Computed values

Task: estimate the r²SCAN result for Hf3MgPd12 [P4/mmm].
Answer: elastic constant (C11) 257 GPa, elastic constant (C12) 138 GPa, elastic constant (C13) 137 GPa, elastic constant (C33) 246 GPa, elastic constant (C44) 101 GPa and elastic constant (C66) 104 GPa

Task: estimate the r²SCAN result for CuGa2MgSc4 [R-3m].
Answer: elastic constant (C11) 155 GPa, elastic constant (C12) 53.9 GPa, elastic constant (C13) 29.9 GPa, elastic constant (C33) 178 GPa, elastic constant (C44) 40.4 GPa and elastic constant (C14) -15.0 GPa

Q: What does r2SCAN+rVV10 give for Nb7Te12 [C2/m]?
A: The elastic constant (C44) is 17.5 GPa, the elastic constant (C55) is 17.6 GPa, the elastic constant (C66) is 43.0 GPa, the elastic constant (C15) is 0.2 GPa, the elastic constant (C25) is -0.2 GPa and the elastic constant (C35) is 0.5 GPa.

Task: estimate the r2SCAN+rVV10 result for AgPdTe4 [P2/m].
Answer: elastic constant (C46) 17.7 GPa

Task: estimate the r2SCAN+rVV10 result for C28H28CuN14 [P-1].
Answer: elastic constant (C11) 23.7 GPa, elastic constant (C12) 11.1 GPa, elastic constant (C13) 9.4 GPa, elastic constant (C22) 23.5 GPa, elastic constant (C23) 13.4 GPa and elastic constant (C33) 37.3 GPa

Task: estimate the r²SCAN result for Al5Ir2Sr [Immm].
Answer: elastic constant (C44) 36.5 GPa, elastic constant (C55) 45.1 GPa and elastic constant (C66) 65.0 GPa

Task: estimate the r2SCAN+U result for Co2ScSnO6 [R3].
Answer: elastic constant (C11) 322 GPa, elastic constant (C12) 153 GPa, elastic constant (C13) 121 GPa, elastic constant (C33) 255 GPa, elastic constant (C44) 78.6 GPa and elastic constant (C14) 3.2 GPa

Q: What does r²SCAN give for In15O24Sn [R-3]?
A: The elastic constant (C11) is 253 GPa, the elastic constant (C12) is 126 GPa, the elastic constant (C13) is 123 GPa, the elastic constant (C33) is 245 GPa, the elastic constant (C44) is 61.7 GPa and the elastic constant (C14) is 0.5 GPa.